r²SCAN run on SrRuO3 (space group C2221), (010) surface, ending in Sr2O2 over 2 O finished: vacuum work function = 2.58 eV [measured: SrRuO3 (Pnma): work function = 5.3 eV (approximate value)]
r²SCAN run on monoclinic MnIr₂ (001) (space group #8), top layer Ir, then Mn finished: vacuum work function = 4.86 eV
r²SCAN run on Mn2GaC (space group P63/mmc), (10-10) surface finished: vacuum work function = 4.36 eV
r²SCAN run on Pd3Sb2S2 (space group C2/m), (001) surface finished: vacuum work function = 4.94 eV